Simulation summary

AgIn2Mg5 (Imm2) by r²SCAN -> width of the photon-energy range with hyperbolic dispersion 0.00 eV, interband ε_2 averaged over 800–2500 nm 71
AgGa2Sr (R-3m) by r²SCAN -> width of the photon-energy range with hyperbolic dispersion 0.00 eV, interband ε_2 averaged over 800–2500 nm 30
Fe4Zn5 (I4/mmm) by r²SCAN -> width of the photon-energy range with hyperbolic dispersion 0.00 eV, interband ε_2 averaged over 800–2500 nm 27
TiAuZnAl (Pmmm) by r²SCAN -> width of the photon-energy range with hyperbolic dispersion 0.00 eV, interband ε_2 averaged over 800–2500 nm 39
Cr3Rh2Ru (P4/mmm) by r²SCAN -> width of the photon-energy range with hyperbolic dispersion 0.00 eV, interband ε_2 averaged over 800–2500 nm 71
IrMo5Nb6 (Immm) by r²SCAN -> width of the photon-energy range with hyperbolic dispersion 0.00 eV, interband ε_2 averaged over 800–2500 nm 51
In2NNi6 (P4/mmm) by r²SCAN -> width of the photon-energy range with hyperbolic dispersion 0.00 eV, interband ε_2 averaged over 800–2500 nm 39
Ge2SbSe3Y6 (C2/m) by r²SCAN+rVV10 -> width of the photon-energy range with hyperbolic dispersion 0.00 eV, interband ε_2 averaged over 800–2500 nm 4.4
AgCuY2 (Amm2) by r²SCAN -> width of the photon-energy range with hyperbolic dispersion 0.00 eV, interband ε_2 averaged over 800–2500 nm 39
Ge2RhZn2 (C2/m) by r²SCAN -> width of the photon-energy range with hyperbolic dispersion 0.00 eV, interband ε_2 averaged over 800–2500 nm 43
Bi3Ca4La2O2 (I4/mmm) by r²SCAN+rVV10 -> width of the photon-energy range with hyperbolic dispersion 0.46 eV, interband ε_2 averaged over 800–2500 nm 0.93
Pb8Te (I4/mmm) by r²SCAN -> width of the photon-energy range with hyperbolic dispersion 0.00 eV, interband ε_2 averaged over 800–2500 nm 60
Mg8Ir2Zn (C2/m) by r²SCAN -> width of the photon-energy range with hyperbolic dispersion 0.00 eV, interband ε_2 averaged over 800–2500 nm 44
TeY (P6_3/mmc) by r²SCAN+rVV10 -> width of the photon-energy range with hyperbolic dispersion 0.00 eV, interband ε_2 averaged over 800–2500 nm 35
Ca4Ga5Rh9 (R-3m) by r²SCAN -> width of the photon-energy range with hyperbolic dispersion 0.00 eV, interband ε_2 averaged over 800–2500 nm 47
AgMg4 (I4/mmm) by r²SCAN -> width of the photon-energy range with hyperbolic dispersion 0.00 eV, interband ε_2 averaged over 800–2500 nm 54
La3Y (I4/mmm) by r²SCAN -> width of the photon-energy range with hyperbolic dispersion 0.00 eV, interband ε_2 averaged over 800–2500 nm 52
CuGaPPd4 (P4/mmm) by r²SCAN -> width of the photon-energy range with hyperbolic dispersion 0.00 eV, interband ε_2 averaged over 800–2500 nm 31
CdCu2Nd2 (P4/mbm) by r²SCAN -> width of the photon-energy range with hyperbolic dispersion 0.00 eV, interband ε_2 averaged over 800–2500 nm 40
Au4InSc5 (P4/mmm) by r²SCAN -> width of the photon-energy range with hyperbolic dispersion 0.00 eV, interband ε_2 averaged over 800–2500 nm 20
Au5GeMg6 (Cmmm) by r²SCAN -> width of the photon-energy range with hyperbolic dispersion 0.00 eV, interband ε_2 averaged over 800–2500 nm 62
Ge2IrPtY (P4/nmm) by r²SCAN -> width of the photon-energy range with hyperbolic dispersion 0.00 eV, interband ε_2 averaged over 800–2500 nm 27
Zr2MoAl3 (R-3m) by r²SCAN -> width of the photon-energy range with hyperbolic dispersion 0.00 eV, interband ε_2 averaged over 800–2500 nm 41
AlCaMg (Imma) by r²SCAN -> width of the photon-energy range with hyperbolic dispersion 0.00 eV, interband ε_2 averaged over 800–2500 nm 34
Ca2Ni2Zn15 (R-3m) by r²SCAN -> width of the photon-energy range with hyperbolic dispersion 0.00 eV, interband ε_2 averaged over 800–2500 nm 64
Cu3YZn2 (P6/mmm) by r²SCAN -> width of the photon-energy range with hyperbolic dispersion 0.00 eV, interband ε_2 averaged over 800–2500 nm 40
BaBiPt (P-6m2) by r²SCAN+rVV10 -> width of the photon-energy range with hyperbolic dispersion 0.00 eV, interband ε_2 averaged over 800–2500 nm 10
TbSnGe (Cmcm) by r²SCAN -> width of the photon-energy range with hyperbolic dispersion 0.00 eV, interband ε_2 averaged over 800–2500 nm 29
La2Sc3 (R-3m) by r²SCAN -> width of the photon-energy range with hyperbolic dispersion 0.00 eV, interband ε_2 averaged over 800–2500 nm 54
In4Mg3Pt4 (Immm) by r²SCAN -> width of the photon-energy range with hyperbolic dispersion 0.00 eV, interband ε_2 averaged over 800–2500 nm 55
SrNiPdGa2 (I-4m2) by r²SCAN -> width of the photon-energy range with hyperbolic dispersion 0.00 eV, interband ε_2 averaged over 800–2500 nm 22
B3CNb3 (Cmcm) by r²SCAN -> width of the photon-energy range with hyperbolic dispersion 0.00 eV, interband ε_2 averaged over 800–2500 nm 40